First-principles data

ZrIn (space group P4/mmm), wavelength: 930, thickness: 10 by r2SCAN, for the best-conducting or the mean polarisation (remark: above a zero of ε1 at 1.21 eV that is too damped to count) → energy of the first plasmon for the polarisation of highest conductivity or averaged over polarisations 14.33 eV
Ni2BeSi2 (space group P-3m1, #164), (0001) slab, no spin by r2SCAN → vacuum work function 4.8 eV
GaAlN2 (space group I-42d, #122), conduction electrons by HSE06 + SOC → maximum PF/τ at 300 K with a Seebeck coefficient of at least 100 μV/K in magnitude 2.1 ×10¹⁰ W/(m K² s), maximum PF/τ at 600 K with a Seebeck coefficient of at least 100 μV/K in magnitude 7.6 ×10¹⁰ W/(m K² s)
Lu2Ni2In (space group P4/mbm) by r2SCAN → ω_p 3.88 eV, √⟨v_F²⟩ 4.41 ×10⁵ m/s, product of electrical resistivity ρ and carrier mean free path λ 15.8 ×10⁻¹⁶ Ω m², minimum unscreened plasma frequency 3.51 eV, plasma frequency along the direction where it is highest 4.52 eV, electrical resistivity times electron mean free path (ρ·λ) for transport along the best axis 12.7 ×10⁻¹⁶ Ω m²
KCuPuTeS2 (space group P21/m) by r2SCAN+rVV10 → modulus of the Pu atomic spin moment with SO coupling 4.10 μB
Mn2GeC (space group P6_3/mmc, #194) by r2SCAN → ΔE_f -0.1 eV/atom
La3Cu3Bi4 (space group I-43d, #220) by r2SCAN → density 9.36 g/cm^3, energy of cohesion 4.02 eV/atom
GeSi (space group R-3m, #166) by Boltzmann equation in r2SCAN → relative coherence contribution to the lattice thermal conductivity at 300 K (BTE, r2SCAN) 0.12 %, κ_L,max/κ_L,min at 300 K (r2SCAN, BTE) 1.12, minimum over directions of the lattice thermal conductivity κ_l at 300 K from r2SCAN Boltzmann transport 81.32 W/m·K, mean relative phonon linewidth at 300 K (BTE, r2SCAN) 0.33 %, r2SCAN direction-averaged lattice thermal conductivity κ_L at 300 K 88.1 W/m·K
ZnGa2TeS3 (space group P2/m, #10) by r2SCAN+rVV10 → ΔE_f -0.7 eV/atom
La3Ru2Zn9 (space group Immm, #71) by r2SCAN → ΔE_f -0.3 eV/atom
Y2W4Al3C3 i-MAX phase by r2SCAN → density of states at the Fermi level with spin-orbit coupling 0.49 per eV per atom, atomisation energy per atom including spin-orbit effects 6.36 eV/atom
La2Pd4AgP3 (space group P-4m2) by r2SCAN → unscreened Drude plasma energy 3.44 eV, smallest eigenvalue of the unscreened plasma frequency tensor 2.42 eV, first (lowest) plasmon energy 13.46 eV, solar-weighted absorptance of an optically thick sample 51 %, luminous transmittance of a 10 nm thick film 35 %, spectral extent of optical hyperbolicity 0.00 eV
TaNb3Co4Ge4 (space group P-43m, #215) by LDA (remark: doubtful) → directional harmonic mean hole mass ⟨1/m_h*⟩⁻¹ 0.569 m_0
RbW2O6 (space group Fd-3m) by PBEsol → shear elastic modulus 86 GPa, Young's modulus 209 GPa
Cs2Al2As2O7 (space group Imm2, #44), (110) slab, top layer half a layer of CsO2, then As by r2SCAN → height of occupied surface states above the valence-band maximum (VBM) 1.12 eV, onset of empty surface states below the bulk CB edge 1.77 eV, isotropic surface stress f (tensile positive) 0.7 N/m
Au2CuVTe4 (space group P-42m, #111) by PBEsol → elastic modulus C44 16.63 GPa, highest Γ-point phonon frequency of the simulation cell 261.3 cm^-1, Hill-averaged Poisson ratio 0.278, longitudinal sound speed in the polycrystalline material 2.619 km/s, shear sound speed (polycrystalline) 1.453 km/s, Debye characteristic temperature from elastic data 159.7 K
GdRh (space group Pm-3m, #221) by r2SCAN → log-log slope of magnetic moment versus volume 0.27, K 109 GPa
Mg7NiSi4O16 (space group P-1, #2), at 600 K by r2SCAN+U → lattice contribution to the thermal conductivity 4.9 W/m·K, isotopically pure lattice thermal conductivity 5.0 W/m·K, lattice thermal conductivity at a grain size of 100 nm 4.1 W/m·K, phonon thermal diffusivity D_ph 1.4 mm²/s, constant-volume heat capacity 3.56 MJ/(m³ K), heat-capacity-weighted relative anharmonic linewidth (% of phonon frequency) 2.7
Nb5Pd4P4 (space group I4/m, #87) by r2SCAN → real relative permittivity (n² − k²) at 633 nm 3.2, imaginary part of the dielectric function at 633 nm 21
LaSc5Al4 (space group P4/mmm, #123) by r2SCAN → theoretical energy band gap 0.0 eV
CaTi2O4 (space group Cmcm, #63) by r2SCAN → lowest principal plasma energy 0.99 eV, E_p,mid/E_p,max of the three principal plasma energies 0.71, fraction of incident solar radiation absorbed by a flat surface 62 %, visible light transmission (VLT) at 10 nm film thickness 55 %, −ε_1/ε_2 at 633 nm 0.00, reflectivity at 633 nm 38 %
HfSnCl6 (space group P-31c, #163) by r2SCAN + SOC → magnitude of the valence-band spin splitting 0.00 meV, VB spin-splitting coefficient α 0.00 eV Å, conduction-band spin splitting 0.00 meV, spin-splitting coefficient α for conduction electrons 0.00 eV Å
a-As27Te73 by r2SCAN+rVV10 (remark: a learned potential made the glass) → harmonic phonon specific heat at 500 K 0.218 J/(g K), harmonic phonon specific heat at 600 K 0.218 J/(g K)
amorphous AlN, Al vacancy, mean over sites by HSE06 (remark: this method missed its lab check in oxides; a learned potential made the glass) → vertical (Franck–Condon) -2 → -3 transition level above the VBM 2.85 eV, vertical defect level below E_c, charge state -2 to -3 0.68 eV, vertical (Franck–Condon) -3 → -2 transition level above the VBM 1.00 eV, vertical defect level below E_c, charge state -3 to -2 2.53 eV